Computed values

[r2SCAN] GeNbZr in P4/nmm, no. 129: cell volume V = 112.2 Å³, number of formula units Z = 2, volume per atom = 18.70 Å³
[CHGNet 0.3.0+D3(BJ) (machine-learned potential)] beta-gallium monoselenide in P63/mmc, no. 194: unit cell volume (8 atoms) = 190.7 Å³, volume per atom = 23.84 Å³
[OFR2] Al2B2P3Sb in P3m1, no. 156: unit cell volume (Z = 1) = 137.1 Å³
[r2SCAN] Ni6Al2B in Fm-3m: unit-cell volume (36 atoms) = 382.3 Å³, volume per atom = 10.62 Å³
[r2SCAN] LaSF in P4/nmm: cell volume (Z = 2) = 114.6 Å³, volume per atom = 19.10 Å³
[PBEsol] AlCoNb in P-62m, no. 189: conventional cell volume = 125.6 Å³, number of atoms in the cell = 9
[PBEsol] N2TiW in P-6m2, no. 187: unit cell volume (4 atoms) = 38.61 Å³
[PET-MAD-S 1.6 (machine-learned potential)] Li2Pt in P6/mmm, no. 191: volume of the conventional unit cell (3 atoms) = 40.02 Å³
[r2SCAN] C15 MgZn2: unit-cell volume (Z = 8) = 385.1 Å³, volume per atom = 16.05 Å³
[r²SCAN+rVV10] ScO(OH) (scandium oxide hydroxide) in R3m, no. 160: unit cell volume (hexagonal axes, Z = 3) = 125.0 Å³
[r2SCAN] NdOSbZn in P4/nmm, no. 129: volume of the unit cell (Z = 2) = 166.5 Å³, volume per atom = 20.81 Å³
[r2SCAN] CuIr4 in I4/m, no. 87: unit-cell volume = 137.6 Å³, number of atoms in the cell = 10
[r2SCAN] Cl6Cs2HgMn in P4/mbm, no. 127: unit cell volume = 587.0 Å³, number of formula units Z = 2
[r²SCAN+rVV10] Br2I2K2Ni in I4/mmm, no. 139: unit-cell volume = 447.6 Å³, number of atoms in the cell = 14
[r2SCAN] Ni5Te4 in Pmm2: cell volume = 171.8 Å³, number of formula units Z = 1, volume per atom = 19.09 Å³
[optPBE-vdW] vulcanite CuTe in Pmmn: unit cell volume (Z = 2) = 96.84 Å³, volume per atom = 24.21 Å³